DFT results

## NiTi2O2(PO4)2 [P21/c]
HSE06 results
sizes of the largest moments within atomic spheres (Ni): 1.73 μB

## CuMoO4 [P4/nbm]
HSE06 results
largest spin moment on one atom: 0.648 μB

## Mn2Hf2CSi2 [I4/mmm], spins alternating (001) planes
PBEsol results
magnetic moment: 0.00 μB/atom

## Cr6GaAl [Pm-3, No. 200]
r²SCAN results
electrons per atom (filled shells, Al 3p): 2.6
band centre from the Fermi level (filled shells, Al 3p): -3.35 eV